| Compound | Space group | Functional | Remark | Total magnetic moment [μB/formula unit] |
|---|---|---|---|---|
| Mg2RuSn | F-43m | r²SCAN | - | 0.00 |
| KMnPaO5 | C2/c | r2SCAN+U | - | 3.00 |
| NiWO4 | P2/c | r2SCAN+U | - | 0.00 |
| ceria (CeO2) | Fm-3m | GGA-PBE | - | 0.00 |
| Ba3Mn9Sb2As6 | I-4m2 | r2SCAN+rVV10 | - | 5.0 |
| Ta2Fe6C | I4/mmm | r²SCAN | - | 14.00 |
| PrRhIn2 | Cmcm | r²SCAN | 4f moments left out | 0.00 |
| Pb3CdTe4 | Pm-3m | r2SCAN+rVV10 | - | 0.00 |